1. CuCo4S8 (F-43m): r²SCAN small-sphere absorption in water over the 400–700 nm range 16 μm²/μm³, small-sphere absorption in water over the 700–1350 nm range 9.4 μm²/μm³
2. LaRuIrGe2 (I-4m2, #119): r²SCAN small-sphere absorption in water over the 400–700 nm range 14 μm²/μm³, small-sphere absorption in water over the 700–1350 nm range 7.4 μm²/μm³
3. ScZrPdIn (P4mm): r²SCAN small-sphere absorption in water over the 400–700 nm range 18 μm²/μm³, small-sphere absorption in water over the 700–1350 nm range 6.2 μm²/μm³
4. HfRuRhZn (Pmmm, #47): r²SCAN small-sphere absorption in water over the 400–700 nm range 10 μm²/μm³, small-sphere absorption in water over the 700–1350 nm range 7.4 μm²/μm³
5. LuMn2Si2 (I4/mmm): r²SCAN small-sphere absorption in water over the 400–700 nm range 15 μm²/μm³, small-sphere absorption in water over the 700–1350 nm range 5.0 μm²/μm³
6. RuCuZn (P4/nmm, #129): r²SCAN small-sphere absorption in water over the 400–700 nm range 9.7 μm²/μm³, small-sphere absorption in water over the 700–1350 nm range 3.0 μm²/μm³
7. Ti6N5 (C2/m, #12): r²SCAN small-sphere absorption in water over the 400–700 nm range 22 μm²/μm³, small-sphere absorption in water over the 700–1350 nm range 3.3 μm²/μm³
8. Y2Ni3Ga4Al (P-4m2, #115): r²SCAN small-sphere absorption in water over the 400–700 nm range 21 μm²/μm³, small-sphere absorption in water over the 700–1350 nm range 6.2 μm²/μm³
9. VWIr6 (P4/mmm): r²SCAN small-sphere absorption in water over the 400–700 nm range 6.7 μm²/μm³, small-sphere absorption in water over the 700–1350 nm range 2.6 μm²/μm³
10. Y3Mg3PtGa2 (P-62m, #189): r²SCAN small-sphere absorption in water over the 400–700 nm range 22 μm²/μm³, small-sphere absorption in water over the 700–1350 nm range 6.5 μm²/μm³
11. La3Rh3Zn (Cmcm, #63): r²SCAN small-sphere absorption in water over the 400–700 nm range 14 μm²/μm³, small-sphere absorption in water over the 700–1350 nm range 5.3 μm²/μm³
12. Ta3MnGa2C2 (P3m1, #156): r²SCAN small-sphere absorption in water over the 400–700 nm range 12 μm²/μm³, small-sphere absorption in water over the 700–1350 nm range 5.1 μm²/μm³
13. Ti5Al2Sn (I4/mmm, #139): r²SCAN small-sphere absorption in water over the 400–700 nm range 16 μm²/μm³, small-sphere absorption in water over the 700–1350 nm range 4.9 μm²/μm³
14. Pd3Cu2Sn (Cmmm, #65): r²SCAN small-sphere absorption in water over the 400–700 nm range 23 μm²/μm³, small-sphere absorption in water over the 700–1350 nm range 5.2 μm²/μm³
15. Mg3NbPd12 (P4/mmm, #123): r²SCAN small-sphere absorption in water over the 400–700 nm range 14 μm²/μm³, small-sphere absorption in water over the 700–1350 nm range 4.3 μm²/μm³
16. Ca2PtZn2 (C2/c, #15): r²SCAN small-sphere absorption in water over the 400–700 nm range 31 μm²/μm³, small-sphere absorption in water over the 700–1350 nm range 5.1 μm²/μm³